Computed values

According to DFT (r2SCAN), Cu3Mg9Sr (C2/m, No. 12) has a unit cell volume of 537.7 Å³ and a number of formula units Z of 2.
At the DFT (r2SCAN) level, RuMgO4 (Cmcm, No. 63) shows a unit cell volume of 310.3 Å³ and a number of atoms in the cell of 24.